1. Ag₂MnCl₆ [P2₁/c]: r2SCAN+U mean Bader atomic volume of silver 18.1 Å³, mean Bader atomic volume of manganese 9.8 Å³, mean Bader atomic volume of chlorine 28.4 Å³